First-principles data

monoclinic Sn5TeS4 [C2/m, monoclinic], electron carriers | r2SCAN + SOC (remark: The undoped crystal's own electrons and holes change the coefficient by 10 μV/K or more up to 10¹⁹ per cm³ at 300 K, up to 10²⁰ at 600 K and up to 10²⁰ at 900 K, and the second set's often at heavier doping and lower temperature too. Those values, of which some even have their sign reversed, hang on the gap, and on giving electrons and holes the same relaxation time. r2SCAN can close a real gap. HSE06 gives these bands no gap) | absolute Seebeck coefficient S(T = 300 K) at doping level N = 1e+18 cm⁻³ -61 μV/K | absolute Seebeck coefficient S(T = 300 K) at doping level N = 1e+19 cm⁻³ -164 μV/K | absolute Seebeck coefficient S(T = 300 K) at doping level N = 1e+20 cm⁻³ -81 μV/K
(001) triclinic In2(C2O4)(SeO3)2·4H2O surface [P-1, triclinic], outermost layer O, subsurface O and H | r2SCAN+rVV10 | calculated surface electronic gap 3.93 eV
YNiC [P42/mmc] | r2SCAN with the coupling to phonons | electronic specific heat coefficient γ calculated with r2SCAN 2.90 mJ/(mol K²)
orthorhombic TiNb3B4 [Pmm2, orthorhombic], S_B (site 4 of 4), substitution level 1/16 | HSE06 | ΔE_sub 0.71 eV
monoclinic SrAgF4 [C2/m, monoclinic] | r2SCAN | modulus of rigidity 25.6 GPa | Young's modulus (Y) 65.9 GPa | ν 0.28 | crystal density 4.85 g/cm³ | K 49.3 GPa | universal elastic anisotropy (AU) 0.48
cubic hafnium tungstate (HfW2O8) [P213, cubic], V_O, Wyckoff position 4a (0.48, 0.48, 0.48) | r2SCAN with HSE06 band edges (remark: further charges may be stable) | 300 K emission peak width (FWHM) for capture of a VBM hole by the +1 charge state 0.82 eV
tetragonal LaNi2GaGe [P4/nmm, tetragonal] | r2SCAN | Re εr at 633 nm wavelength -4.6 | ε2 at 633 nm 14
CaDy14ZrSe6S18 [C2], gap: G0W0, wavelength: 589, thickness: 500 | r2SCAN (remark: 4f levels left out) | calculated Kane energy EP of the lowest direct interband transition 0.00 eV